We ran DFT-r2SCAN on MoNi$_{4}$Ru (space group Cmcm, No. 63) and found that its resistivity times mean free path along worst axis is 18.8 ×10⁻¹⁶ Ω m² and its spin polarisation of current is -7 %. We ran DFT-r2SCAN on S$_{2}$SbY$_{4}$ (space group Cmcm, No. 63) and found that its resistivity times mean free path along worst axis is 61.3 ×10⁻¹⁶ Ω m². When InScTiZr (space group P4/nmm, No. 129) is calculated with DFT-r2SCAN, the resistivity times mean free path along worst axis is 31.8 ×10⁻¹⁶ Ω m². When Ba$_{4}$I$_{2}$SeTe (space group P2/m, No. 10) is calculated with r2SCAN+rVV10, the resistivity times mean free path along worst axis is 33.7 ×10⁻¹⁶ Ω m². When Ge$_{4}$PdRh$_{3}$ (space group Pm, No. 6) is calculated with DFT-r2SCAN, the resistivity times mean free path along worst axis is 64.2 ×10⁻¹⁶ Ω m². When MnW$_{8}$ (space group I4/mmm, No. 139) is calculated with DFT-r2SCAN, the resistivity times mean free path along worst axis is 12.1 ×10⁻¹⁶ Ω m² and the spin polarisation of current is -18 %. We ran DFT-r2SCAN on ordered CaGa$_{1.5}$Al$_{2.5}$ (space group P$\bar{4}$m2, No. 115) and found that its resistivity times mean free path along worst axis is 49.6 ×10⁻¹⁶ Ω m². When SSb$_{2}$Te$_{3}$Y$_{6}$ (space group C2/m, No. 12) is calculated with r2SCAN+rVV10, the resistivity times mean free path along worst axis is 65.6 ×10⁻¹⁶ Ω m². We ran r2SCAN+rVV10 on Ba$_{8}$F$_{2}$Ir (space group C2/m, No. 12) and found that its resistivity times mean free path along worst axis is 77.2 ×10⁻¹⁶ Ω m² and its spin polarisation of current is 17 %. When InZn$_{3}$Zr$_{12}$ (space group P4/mmm, No. 123) is calculated with DFT-r2SCAN, the resistivity times mean free path along worst axis is 17.0 ×10⁻¹⁶ Ω m². We ran DFT-r2SCAN on B$_{6}$Cr$_{2}$Pr (space group Immm, No. 71) and found that its resistivity times mean free path along worst axis is 25.9 ×10⁻¹⁶ Ω m². When Ir$_{8}$ScY$_{3}$ (space group R3m, No. 160) is calculated with DFT-r2SCAN, the resistivity times mean free path along worst axis is 24.7 ×10⁻¹⁶ Ω m². We ran DFT-r2SCAN on Ca2IrAg (space group P4/mmm) and found that its resistivity times mean free path along worst axis is 20.3 ×10⁻¹⁶ Ω m². We ran DFT-r2SCAN on Au$_{4}$Ba$_{3}$In$_{2}$Mg$_{2}$ (space group P$\bar{3}$m1, No. 164) and found that its resistivity times mean free path along worst axis is 29.1 ×10⁻¹⁶ Ω m². When Sr4Cu2Zn3 (space group C2/m) is calculated with DFT-r2SCAN, the resistivity times mean free path along worst axis is 31.0 ×10⁻¹⁶ Ω m². We ran r2SCAN+rVV10 on Au$_{4}$Ba$_{3}$Bi$_{4}$ (space group Immm, No. 71) and found that its resistivity times mean free path along worst axis is 143 ×10⁻¹⁶ Ω m². We ran DFT-r2SCAN on Fe3NiAs8 (space group P2/m) and found that its resistivity times mean free path along worst axis is 160 ×10⁻¹⁶ Ω m² and its spin polarisation of current is 25 %. We ran DFT-r2SCAN on YNi4In (space group Cmmm) and found that its resistivity times mean free path along worst axis is 13.8 ×10⁻¹⁶ Ω m². When PdS$_{4}$Y$_{5}$ (space group C2/m, No. 12) is calculated with DFT-r2SCAN, the resistivity times mean free path along worst axis is 45.8 ×10⁻¹⁶ Ω m². We ran DFT-r2SCAN on Ca2Au2Al (space group C2/c) and found that its resistivity times mean free path along worst axis is 24.9 ×10⁻¹⁶ Ω m². We ran DFT-r2SCAN on SrMgIn3 (space group I-4m2) and found that its resistivity times mean free path along worst axis is 46.1 ×10⁻¹⁶ Ω m². When AgAuZn$_{3}$ (space group Pnma, No. 62) is calculated with DFT-r2SCAN, the resistivity times mean free path along worst axis is 12.7 ×10⁻¹⁶ Ω m². When Ca$_{2}$FeGe$_{2}$ (space group C2/m, No. 12) is calculated with DFT-r2SCAN, the resistivity times mean free path along worst axis is 269 ×10⁻¹⁶ Ω m². We ran DFT-r2SCAN on CuGa$_{5}$Y$_{2}$ (space group I4mm, No. 107) and found that its resistivity times mean free path along worst axis is 28.3 ×10⁻¹⁶ Ω m².